DFT results

compound & system & theory & Em (H_i, 3D) [eV] \\
\hline
LN-type zinc metatitanate & ion: H, by: interstitial, directions: 3 & r²SCAN (on a learned potential's structures, which DFT didn't relax again where its forces were small, with any size correction from that potential's own relaxations) & 0.66 \\